{"compound": "CoPdSb2(0001) surface", "space_group": "P-3m1", "system": "outermost layer a half-occupied layer of Pd, subsurface Sb", "method": "r²SCAN", "work function [eV]": 4.13}
{"compound": "Ti4TaN5(310) surface", "space_group": "I4/m", "method": "r²SCAN", "work function [eV]": 2.78}